Calculated properties

crystal & space group & case & theory & remark & result & measured \\
\hline
InGaZnO4 & P2/m & F on O's site next to Li on Zn's site, an ordered alloy & PBE0 & - & (+2/+1) CTL above the VBM 0.43 eV; (+1/0) CTL above the VBM 0.55 eV & - \\
cubic Sc2O3 & Ia-3 & Mg_Sc-V_Sc associate & PBE0 & Mg_Sc–v_Sc(+2) can rearrange into a lower defect; the host may rearrange around Mg_Sc–v_Sc(+2); Mg_Sc–v_Sc(+1) can rearrange into a lower defect; the host may rearrange around Mg_Sc–v_Sc(+1) & (+2/+1) CTL above the VBM 0.75 eV & - \\
Sn3Zn3Cu6Se4S8 & Cm & point defect Al_Sn, 2a (0.33, 0, 0.17) & HSE06 & - & (0/-1) CTL above the VBM 0.05 eV; (0/-1) CTL below the CBM 0.88 eV & - \\
ZnMgO2 & Pmc2_1 & point defect Fe_Mg & r2SCAN with HSE06 band edges & - & (+1/0) CTL above the VBM 3.30 eV; (+1/0) CTL below the CBM 0.55 eV & - \\
Sr3ScP3 & P21/c & interstitial Sr & r2SCAN+rVV10 with HSE06 band edges & further charges may be stable & (+2/+1) CTL above the VBM 1.73 eV; (+2/+1) CTL below the CBM 0.62 eV & - \\
BaZn3V2O10H2 & R-3m & antisite vanadium on the Zn sublattice & HSE06 & By its imaginary polar vibration the perfect crystal would distort at 0 K, and these numbers are for the undistorted form & (+3/+2) CTL above the VBM 0.95 eV; (+3/+2) CTL below the CBM 3.71 eV; (+2/+1) CTL above the VBM 1.62 eV; (+2/+1) CTL below the CBM 3.03 eV; (+1/0) CTL above the VBM 3.59 eV; (+1/0) CTL below the CBM 1.07 eV & - \\
K2(OH)Br & P21/m & K vacancy, site 2e at 0.2 0.25 0.38 & HSE06 & further charges may be stable & (0/-1) CTL above the VBM 0.83 eV; (0/-1) CTL below the CBM 4.34 eV & - \\
amorphous Al3NO3 & - & point defect O_N, avg. over sites & r2SCAN & the same calculation in HSE06 failed its lab check in oxides; a learned potential made the glass & (+1/0) CTL above the VBM 3.66 eV; (0/-1) CTL above the VBM 3.33 eV; (+1/-1) CTL above the VBM 3.50 eV & - \\
GaZn2CuS4 & I-42m & point defect V_Ga & r2SCAN with HSE06 band edges & - & (-2/-3) CTL above the VBM 1.88 eV; (-2/-3) CTL below the CBM 0.75 eV & - \\
monoclinic HfO2 & P2_1/c & Al_Hf-S_O associate & r2SCAN & Al_Hf–S_O(+7) has rearranged away from the named sites; the host may rearrange around Al_Hf–S_O(+7); Al_Hf–S_O(+7) may not be converged; the host may rearrange around Al_Hf–S_O(+5); Al_Hf–S_O(+5) may not be converged; a level of Al_Hf–S_O may be missing & (+7/+5) CTL above the VBM -0.22 eV & - \\
bixbyite In2O3 & Ia-3 & Ga on In's site next to Mo on In's site & r2SCAN & - & (+3/+2) CTL above the VBM 1.12 eV; (+2/+1) CTL above the VBM 1.85 eV & - \\
orthorhombic InLaO3 & Pnma & point defect In_i & HSE06 & - & (+3/+1) CTL above the VBM 3.03 eV; (+3/+1) CTL below the CBM 1.27 eV & - \\
LiInMo3O8 & P3m1 & Mg on In's site & r2SCAN with HSE06 band edges & further charges may be stable & (0/-1) CTL above the VBM 0.72 eV; (0/-1) CTL below the CBM 1.96 eV & - \\
Sb2Se3 & C2/m & point defect N_Se, Wyckoff site 4i, x = 0.12, y = 0, z = 0.96 & HSE06 & - & (0/-1) CTL above the VBM 0.00 eV; (0/-1) CTL below the CBM 0.83 eV & - \\
wurtzite ZnO & P63mc & P on O's site & r2SCAN with HSE06 band edges & - & (0/-1) CTL above the VBM 1.86 eV; (0/-1) CTL below the CBM 0.67 eV & ZnO (P63mc): defect level above the valence band 130 meV, or 0.13 eV (for P, acceptor, P on O site), defect level above the valence band 123 meV (for P, acceptor, photoluminescence) \\
ZrHfO4 & Pc & Ta_Hf-V_O associate, ordered mixed crystal & PBE0 & - & (+3/+1) CTL above the VBM 3.94 eV; (+1/0) CTL above the VBM 4.91 eV; (0/-1) CTL above the VBM 5.22 eV; (-1/-2) CTL above the VBM 5.26 eV; (-2/-3) CTL above the VBM 5.42 eV & - \\
rhombohedral YOF & - & point defect N_O & r2SCAN with HSE06 band edges & - & (0/-1) CTL above the VBM 2.51 eV; (0/-1) CTL below the CBM 4.13 eV & - \\
diamond-cubic Ge & Fd-3m & Ga on Ge's site next to interstitial F & r2SCAN & - & (0/-2) CTL above the VBM 0.40 eV & - \\
Al2Ba3F12 & Pnnm & point defect H_i & r2SCAN with HSE06 band edges & - & (+1/-1) CTL above the VBM 6.15 eV; (+1/-1) CTL below the CBM 3.07 eV & - \\
high-temperature GeS2 & - & point defect As_Ge, 4e site (0.34, 0.5, 0.7) & DD-RSH-CAM & - & (+1/0) CTL above the VBM 2.43 eV; (+1/0) CTL below the CBM 1.96 eV; (0/-1) CTL above the VBM 2.90 eV; (0/-1) CTL below the CBM 1.49 eV & - \\
brannerite-type V2ZnO6 & C2/m & point defect O_i & r2SCAN with HSE06 band edges & further charges may be stable & (+2/0) CTL above the VBM 1.38 eV; (+2/0) CTL below the CBM 2.43 eV; (0/-2) CTL above the VBM 2.71 eV; (0/-2) CTL below the CBM 1.11 eV & - \\
AlYO3 & Pnma & point defect V_Y & r2SCAN with HSE06 band edges & - & (-2/-3) CTL above the VBM 2.08 eV; (-2/-3) CTL below the CBM 5.29 eV & - \\
SrSeO3 & P2_1/c & point defect Y_Sr & HSE06 & - & (+1/-1) CTL above the VBM 3.65 eV; (+1/-1) CTL below the CBM 2.24 eV & - \\
WAcTmO6 & P312 & point defect H_i & r2SCAN with HSE06 band edges & 4f levels left out & (+1/0) CTL above the VBM 3.58 eV; (+1/0) CTL below the CBM 1.10 eV & - \\
ZnPtF6 & R-3 & Li on Zn's site & r2SCAN with HSE06 band edges & further charges may be stable & (0/-1) CTL above the VBM 1.48 eV; (0/-1) CTL below the CBM 2.88 eV & - \\
Sc2SeS2 & Immm & point defect Se_i & DD-RSH-CAM & further charges may be stable & (+4/+3) CTL above the VBM 0.24 eV; (+4/+3) CTL below the CBM 2.21 eV; (+3/+2) CTL above the VBM 0.41 eV; (+3/+2) CTL below the CBM 2.05 eV; (+2/0) CTL above the VBM 0.43 eV; (+2/0) CTL below the CBM 2.02 eV & - \\
chalcopyrite ZnSiP2 & I-42d & P on Zn's site & r2SCAN with HSE06 band edges & - & (+3/+2) CTL above the VBM 0.15 eV; (+3/+2) CTL below the CBM 1.83 eV; (+2/+1) CTL above the VBM 0.60 eV; (+2/+1) CTL below the CBM 1.39 eV; (+1/0) CTL above the VBM 1.31 eV; (+1/0) CTL below the CBM 0.68 eV & - \\
monoclinic ZrO2 & P2_1/c & Ge_Zr-Sc_Zr associate & HSE06 & the host may rearrange around Ge_Zr–Sc_Zr(+1) & (+1/0) CTL above the VBM 0.44 eV; (+1/0) CTL below the CBM 4.77 eV & - \\
AuAlTe2 & P42/m & Au vacancy & r2SCAN+rVV10 with HSE06 band edges & - & (+1/0) CTL above the VBM 0.68 eV; (+1/0) CTL below the CBM 1.74 eV; (0/-1) CTL above the VBM 0.93 eV; (0/-1) CTL below the CBM 1.49 eV & - \\
amorphous GeO2 & - & S on O's site, mean over sites & HSE06 & this method failed its lab check; a learned potential made the glass & (+2/+1) CTL above the VBM 2.18 eV; (+2/+1) CTL below the CBM 3.04 eV; (+1/0) CTL above the VBM 1.18 eV; (+1/0) CTL below the CBM 4.04 eV; (+2/0) CTL above the VBM 1.68 eV; (+2/0) CTL below the CBM 3.54 eV & - \\
Cd2GeSiAs4 & I-4 & point defect Al_Ge & HSE06 & - & (0/-1) CTL above the VBM 0.02 eV; (0/-1) CTL below the CBM 0.99 eV & - \\
In7GaO12 & C2/c & interstitial H & HSE06 & - & (+1/0) CTL above the VBM 2.63 eV; (+1/0) CTL below the CBM 0.02 eV & - \\